{"compound": "La2ThS5", "space_group": "Pnma", "method": "DFT-r2SCAN", "volume of the conventional unit cell (Z = 4) [Å³]": 781.1}
{"compound": "Mg4NiAg3Sb4 (magnesium nickel silver antimonide)", "space_group": "P-43m", "method": "DFT (LDA)", "volume of the conventional unit cell (12 atoms) [Å³]": 247.0}
{"compound": "Nb3Mo3GaGe", "space_group": "R3", "method": "PET-OMAD-S (machine-learned potential)", "volume of the conventional unit cell (hexagonal axes) [Å³]": 377.2, "number of atoms in the cell": 24}
{"compound": "EuGe2-type strontium digermanide", "method": "revPBE+D3", "volume of the conventional unit cell (Z = 1) [Å³]": 74.07, "volume per atom [Å³]": 24.69}
{"compound": "SnCaP2O8", "space_group": "C2/m", "method": "MACE-MPA-0 (machine-learned potential)", "volume of the conventional unit cell (Z = 2) [Å³]": 318.6}
{"compound": "Ga2NP", "space_group": "P3m1", "method": "PBE+D3(BJ)", "volume of the conventional unit cell (Z = 1) [Å³]": 64.22, "volume per atom [Å³]": 16.05}
{"compound": "WP4 (tungsten phosphide)", "space_group": "C2/c", "method": "SevenNet-0 (machine-learned potential)", "volume of the conventional unit cell (Z = 4) [Å³]": 325.6}
{"compound": "NbOClBr2", "space_group": "C2", "method": "optB88-vdW", "volume of the conventional unit cell (Z = 4) [Å³]": 482.2, "volume per atom [Å³]": 24.11}
{"compound": "Zn3Mg2Se4Te", "space_group": "Imm2", "method": "DFT-r2SCAN", "volume of the conventional unit cell [Å³]": 506.7, "number of formula units Z": 2}
{"compound": "PuRb2O2Cl4", "space_group": "C2/m", "method": "DFT-PBEsol", "volume of the conventional unit cell [Å³]": 470.8, "number of formula units Z": 2}
{"compound": "intermetallic Ru7Rh", "space_group": "Cmm2", "method": "PET-MAD-S 1.6 (machine-learned potential)", "volume of the conventional unit cell [Å³]": 216.7, "number of atoms in the cell": 16}
{"compound": "Hf11Nb5N16 (hafnium niobium nitride)", "space_group": "I4mm", "method": "DFT-PBEsol", "volume of the conventional unit cell [Å³]": 713.0, "number of formula units Z": 2}
{"compound": "Ni2Sc2Te5", "space_group": "R-3m", "method": "r2SCAN+rVV10", "volume of the conventional unit cell (hexagonal axes) [Å³]": 612.1, "number of formula units Z": 3, "volume per atom [Å³]": 22.67}
{"compound": "In5P2As3", "space_group": "Imm2", "method": "GFN1-xTB (tight binding)", "volume of the conventional unit cell [Å³]": 548.0, "number of formula units Z": 2, "volume per atom [Å³]": 27.40}
{"compound": "LuRhH6 (lutetium rhodium hydride)", "space_group": "R-3m", "method": "DFT-r2SCAN", "volume of the conventional unit cell (hexagonal axes, Z = 3) [Å³]": 188.8}
{"compound": "LaTiNi2Ge2", "space_group": "P-3m1", "method": "DFT-HSE06", "volume of the conventional unit cell [Å³]": 103.5, "number of formula units Z": 1}